Simulation summary

Compound; Space group; Functional; Remark; Result
Ta2WZrC4; Cmmm; DFT (r2SCAN); -; "unit cell volume 180.7 Å³; number of atoms in the cell 16"
Pb2Zn3Se4Te; R3m; SevenNet-0 (machine-learned potential); -; volume of the conventional unit cell (hexagonal axes, 30 atoms) 892.0 Å³
CsK2SbO4; I-4; PBEsol+D3; -; unit cell volume (Z = 2) 345.2 Å³
RuLuCsH6; F-43m; PET-OMAD-S (machine-learned potential); -; "unit-cell volume (36 atoms) 428.0 Å³; volume per atom 11.89 Å³"
body-centered cubic Nb; -; PET-OMAD-S (machine-learned potential); -; cell volume (2 atoms) 35.08 Å³
PaFeCo2O6; R3; r2SCAN+U; -; "cell volume (hexagonal axes) 349.5 Å³; number of formula units Z 3; volume per atom 11.65 Å³"
L21 FeCo2Si; -; DFT-PBE; -; "unit cell volume (16 atoms) 177.5 Å³; volume per atom 11.10 Å³"
rock-salt ScN; -; WC; -; "volume of the conventional unit cell (Z = 4) 89.34 Å³; volume per atom 11.17 Å³"
Co4La2Ge3Sb; P4mm; DFT (r2SCAN); -; "unit cell volume 181.8 Å³; number of atoms in the cell 10"
NiCo5; P2/m; DFT-PBEsol; -; "conventional cell volume (6 atoms) 62.24 Å³; volume per atom 10.37 Å³"
Ta2RhO6; P42/mnm; DFT (r2SCAN); -; "unit-cell volume 212.0 Å³; number of formula units Z 2"
RhKO2; R-3m; r2SCANh; -; unit-cell volume (hexagonal axes, 12 atoms) 149.4 Å³
Al3In5Ba2; P-4m2; DFT (r2SCAN); -; volume of the unit cell (10 atoms) 275.7 Å³
Mg4ThAs4; P-3m1; r2SCAN+rVV10; -; conventional cell volume (Z = 1) 227.6 Å³
SnZr2SSe5; Cm; BEEF-vdW; -; "volume of the unit cell 512.4 Å³; number of formula units Z 2"
Co6Al5Si; Cmmm; HSEsol; doubtful; "unit cell volume (24 atoms) 262.0 Å³; volume per atom 10.92 Å³"
InAuO2; R-3m; DFT (LDA); -; "unit cell volume (hexagonal axes, 12 atoms) 172.1 Å³; volume per atom 14.34 Å³"
zinc-blende AlAs; F-43m; PET-MAD-S 1.6 (machine-learned potential); -; "unit-cell volume 183.4 Å³; number of atoms in the cell 8"
InSc3N4; R-3m; DFT (LDA); -; "volume of the unit cell (hexagonal axes) 270.2 Å³; number of atoms in the cell 24"
Fe2NiAsTe2; Pm; DFT (r2SCAN); -; "cell volume V 531.6 Å³; number of formula units Z 4"
Sn2CaBaO6; P4/mmm; DFT (r2SCAN); -; "conventional cell volume 135.1 Å³; number of formula units Z 1; volume per atom 13.51 Å³"
GaPd; Pnma; PET-MAD-S 1.6 (machine-learned potential); -; "conventional cell volume 122.4 Å³; number of atoms in the cell 8; volume per atom 15.30 Å³"
Al2YScO6; P4/mmm; DFT-PBE; -; "unit cell volume 99.65 Å³; number of atoms in the cell 10"
Mg3B4O; P-3m1; DFT (r2SCAN); -; unit-cell volume (Z = 6) 454.1 Å³